CaNbO2N (Pmc21, No. 26); r²SCAN (remark: signs depend on the cell's orientation); piezoelectric coefficient e15 1.82 C m⁻²; piezoelectric coefficient e24 2.66 C m⁻²; piezoelectric coefficient e31 0.73 C m⁻²; piezoelectric coefficient e32 3.27 C m⁻²; piezoelectric coefficient e33 3.39 C m⁻²
beta-NaAlO2; r²SCAN (remark: signs depend on the cell's orientation); piezoelectric coefficient e15 -0.31 C m⁻²; piezoelectric coefficient e24 -0.34 C m⁻²; piezoelectric coefficient e31 -0.33 C m⁻²; piezoelectric coefficient e32 -0.52 C m⁻²; piezoelectric coefficient e33 0.85 C m⁻²
SnGe2Se3 (P3m1, No. 156); r2SCAN+rVV10 and r2SCAN (remark: signs depend on the cell's orientation); piezoelectric coefficient e15 -3.25 C m⁻²; piezoelectric coefficient e22 -0.99 C m⁻²; piezoelectric coefficient e31 -0.15 C m⁻²; piezoelectric coefficient e33 -3.02 C m⁻²
sodium niobium sulfide (NaNbS6) (Cc, No. 9); r²SCAN (remark: signs depend on the cell's orientation); piezoelectric coefficient e11 -0.25 C m⁻²; piezoelectric coefficient e12 0.05 C m⁻²; piezoelectric coefficient e13 0.10 C m⁻²; piezoelectric coefficient e15 0.14 C m⁻²; piezoelectric coefficient e24 -0.05 C m⁻²; piezoelectric coefficient e26 0.01 C m⁻²